DFT (r2SCAN) predicts that Ba3Bi2PaO9 [P-3m1, trigonal] has a unit cell volume of 262.7 Å³ and a number of formula units Z of 1.
DFT (r2SCAN) predicts that Pb6SeTe5 [P-3m1] has a unit cell volume of 407.6 Å³ and a number of formula units Z of 1.
optB88-vdW gives α-SrTa2O6 a cell volume V (Z = 4) of 479.9 Å³.
DFT (r2SCAN) gives LiLa2RuO6 [P21/c] a unit-cell volume of 245.6 Å³ and a number of atoms in the cell of 20.
DFT (r2SCAN) predicts that Pa2TlC [R-3m] has a unit cell volume (hexagonal axes, 12 atoms) of 256.8 Å³.
DFT (PBEsol) predicts that BaLuB2O6 [R-3, rhombohedral] has a conventional cell volume (hexagonal axes, Z = 3) of 410.2 Å³.
DFT (r2SCAN) predicts that TaNiCu2 [Pmmn, orthorhombic] has a volume of the unit cell (Z = 2) of 102.0 Å³ and a volume per atom of 12.74 Å³.
DFT (r2SCAN) predicts that CoIr4Zn2SiB2 [P4/mbm, tetragonal] has a unit cell volume (20 atoms) of 236.8 Å³ and a volume per atom of 11.84 Å³.
BEEF-vdW predicts that RuPt4Ni3 [I4/mmm, tetragonal] (remark: doubtful) has a conventional cell volume (16 atoms) of 223.4 Å³.
DFT (r2SCAN) gives CaRh3Ge2 [P6/mmm, hexagonal] a cell volume V (6 atoms) of 102.2 Å³.
DFT (PBEsol) predicts that TaWCo3Cu [R3m, rhombohedral] has a cell volume V (hexagonal axes, Z = 3) of 218.5 Å³.
WC predicts that rock-salt ZnO [Fm-3m] has a unit cell volume (Z = 4) of 77.94 Å³.